formula & space group & case & method & centre-to-centre vertical distance between the film's highest and lowest atoms other than hydrogen [Å] & smallest separation between two non-hydrogen atoms [Å] \\
\hline
ordered Ge$_{0.25}$Si$_{0.75}$ & Pmmn & (100) face, film thickness: 11.7 Å, termination: H & HSE06 & 9.717 & 2.341 \\